Computed values

Compound, Space group, Functional, Remark, Result
LiNiC2O6, R-3, PBEsol, -, volume of the unit cell (hexagonal axes) 262.3 Å³; number of formula units Z 3
vacancy-ordered double perovskite rubidium hexachloropalladate, Fm3̄m, PBE, -, unit cell volume 1062 Å³; number of formula units Z 4; volume per atom 29.50 Å³
GeSiO₄, P2₁, SevenNet-0 (machine-learned potential), -, volume of the unit cell 186.0 Å³; number of atoms in the cell 12
ZnHg₆S₂Se₅, R3m, PBE0, -, conventional cell volume (hexagonal axes) 1153 Å³; number of formula units Z 3
Hf₂ZrS₂Se₄, C2/m, rVV10, -, unit cell volume 448.6 Å³; number of formula units Z 2
Co₄Y₃Si₄, I4̄3m, r2SCAN, -, volume of the conventional unit cell (Z = 2) 355.7 Å³
Al₇Cu₂₄Sb, Imm2, r2SCAN, -, volume of the unit cell 789.1 Å³; number of atoms in the cell 64; volume per atom 12.33 Å³
Ba₂Se₂O₇, P1̄, r2SCAN, -, unit cell volume (22 atoms) 385.0 Å³
Ir₂MoTi₃, Cmmm, r2SCAN, -, unit cell volume (Z = 2) 180.2 Å³
Ru₈B₇P, C2, r2SCAN, -, unit cell volume 336.0 Å³; number of atoms in the cell 32
NaIrF6, C2/m, r2SCAN, -, conventional cell volume (Z = 2) 256.0 Å³
AgNiC₄N₄, Cmcm, r2SCAN+rVV10, -, unit cell volume (40 atoms) 632.8 Å³
BeCN₂, I4̄m2, r2SCAN-L, -, unit cell volume (Z = 2) 75.56 Å³; volume per atom 9.445 Å³
CSiO₄, P6̄m2, r2SCAN+D3(BJ), -, volume of the unit cell (Z = 2) 158.5 Å³
Ag₃Li, Pm3̄m, OFR2, -, unit-cell volume 64.14 Å³; number of atoms in the cell 4
TiPt6Si4, P-6m2, mBEEF, -, cell volume V (11 atoms) 160.0 Å³
bismuth(III) telluride (Bi₂Te₃), C2/m, vdW-DF2, -, volume of the conventional unit cell (10 atoms) 408.6 Å³
HfSi6C7, Imm2, PET-OMat-S (machine-learned potential), -, cell volume V (Z = 2) 313.6 Å³
SnCSi6, Pm, GFN1-xTB (tight binding), -, unit-cell volume 159.8 Å³; number of atoms in the cell 8
CePa8, I4/mmm, r2SCAN, -, unit cell volume (18 atoms) 454.5 Å³; volume per atom 25.25 Å³
RuBaO₄, I4₁/a, PBEsol, not the ground state, conventional cell volume (24 atoms) 392.8 Å³
AlCdPd₂Sr, I4̄m2, r2SCAN, -, unit cell volume (10 atoms) 215.7 Å³; volume per atom 21.57 Å³
Co3Ni13, Im-3m, r2SCAN+rVV10, -, unit cell volume 334.4 Å³; number of atoms in the cell 32
In2AlAs3, P-3m1, PBEsol, -, cell volume (Z = 2) 253.6 Å³
ZnRuAc₂, P4/mmm, r2SCAN, -, unit cell volume 110.0 Å³; number of formula units Z 1
K₂SbNbO₆, Pmm2, PBEsol, -, volume of the unit cell 126.3 Å³; number of atoms in the cell 10
SrBa₂Cl₆, P6̄2m, r2SCAN+rVV10, -, cell volume V 245.8 Å³; number of formula units Z 1; volume per atom 27.31 Å³
marokite (Mn₂CaO₄), -, r2SCAN+U, -, volume of the unit cell (28 atoms) 306.3 Å³; volume per atom 10.94 Å³
InNa₅O₄, P2₁2₁2, r2SCAN, -, volume of the unit cell 289.6 Å³; number of formula units Z 2
VTaLi₂O₆, P4/m, PBE, -, unit cell volume (10 atoms) 106.9 Å³
hexagonal gallium(III) phosphide, -, PBEsol, -, unit cell volume 80.26 Å³; number of atoms in the cell 4; volume per atom 20.06 Å³
Al₃Cu₂CoHfScLi, Pm, PBEsol, -, conventional cell volume 134.5 Å³; number of atoms in the cell 9